Computed values

compound; space group; system; method; remark; result
α-wolfram; -; dilute La dopant; r2SCAN meta-GGA; it replaces W; "impurity solution energy relative to its pure element 4.55 eV; heat of solution ΔH_sol at the solubility limit 4.55 eV; volume difference relative to the pure host 7.5 Å³ per solute atom; binding energy E_b of the most strongly bound adjacent solute–vacancy pair 1.87 eV"
titanium monosulphide; P-6m2, no. 187; dilute Se dopant; r2SCAN meta-GGA; "it replaces S; with a chemical potential of -2.97 eV for the replaced atom"; impurity solution energy relative to its pure element -2.07 eV
hcp elemental ruthenium; P6₃/mmc, no. 194; dilute Zr dopant; r2SCAN meta-GGA; it replaces Ru; "impurity solution energy relative to its pure element -0.25 eV; heat of solution ΔH_sol at the solubility limit 1.19 eV; volume difference relative to the pure host 6.9 Å³ per solute atom; binding energy E_b of the most strongly bound adjacent solute–vacancy pair 0.50 eV"
Co₂Al₉; P2₁/c, no. 14; dilute Pd dopant; r2SCAN meta-GGA; "it replaces Co; with a chemical potential of -1.56 eV for the replaced atom"; impurity solution energy relative to its pure element -1.91 eV
AlB2-type hafnium diboride; P6/mmm, no. 191; dilute Mg dopant on a Hf site; r2SCAN meta-GGA; with a chemical potential of -3.21 eV for the replaced atom; impurity solution energy relative to its pure element -0.62 eV
Co2Si; Pnma; dilute P solute; r2SCAN meta-GGA; "it replaces Si; with a chemical potential of -0.96 eV for the replaced atom"; impurity solution energy relative to its pure element -1.00 eV
NiPtSi₂; P2₁/m, no. 11; dilute Ir dopant; r2SCAN meta-GGA; "it replaces Ni; with a chemical potential of -0.9 eV for the replaced atom"; impurity solution energy relative to its pure element -1.65 eV
LaIrIn₂; Cmcm, no. 63; dilute Cu dopant; r2SCAN meta-GGA; "it replaces Ir; with a chemical potential of -0.8 eV for the replaced atom"; impurity solution energy relative to its pure element 0.29 eV
ScZrMo4; F-43m; dilute Sn solute; r2SCAN meta-GGA; "it replaces Mo; with a chemical potential of 0.0 eV for the replaced atom"; impurity solution energy relative to its pure element -0.17 eV
trinickel boride; Pnma, no. 62; dilute Zn dopant; r2SCAN meta-GGA; "it replaces Ni; with a chemical potential of -0.1 eV for the replaced atom"; impurity solution energy relative to its pure element -0.03 eV
V3Te4; C2/m; dilute Mn solute; r2SCAN meta-GGA; "it replaces V; with a chemical potential of -0.92 eV for the replaced atom"; impurity solution energy relative to its pure element -0.82 eV
BaIn4; I4/mmm; dilute Al solute; r2SCAN meta-GGA; "it replaces In; with a chemical potential of -0.3 eV for the replaced atom"; impurity solution energy relative to its pure element 0.02 eV
tricobalt boride; Pnma, no. 62; dilute Pd dopant; r2SCAN meta-GGA; "it replaces Co; with a chemical potential of 0.0 eV for the replaced atom"; impurity solution energy relative to its pure element 0.36 eV
H-phase Ti₂AlN; -; dilute Mn dopant; r2SCAN meta-GGA; "it replaces Al; with a chemical potential of -0.78 eV for the replaced atom"; impurity solution energy relative to its pure element 0.22 eV
MnGaGe; P4/nmm, no. 129; dilute Ti dopant; r2SCAN meta-GGA; "it replaces Mn; with a chemical potential of -0.4 eV for the replaced atom"; impurity solution energy relative to its pure element -1.27 eV
Zr₃V₃C; Fd-3m, no. 227; dilute Si dopant; r2SCAN meta-GGA; "it replaces V; with a chemical potential of 0.0 eV for the replaced atom"; impurity solution energy relative to its pure element -2.26 eV